Computed values

r2SCAN+rVV10 and r2SCAN gives sulvanite-type Cu$_3$NbTe$_4$ a frequency of the strongest Raman-active phonon of 178 cm-1, a Raman peak area percent (strongest line) of 62, a scattering efficiency per unit path length and solid angle of the strongest Raman peak of 13000 ×10⁻⁹ per cm per sr, a sum of the scattering efficiencies of all Raman lines of 21000 ×10⁻⁹ per cm per sr and an average high-frequency dielectric constant ε$_∞$ of 9.40.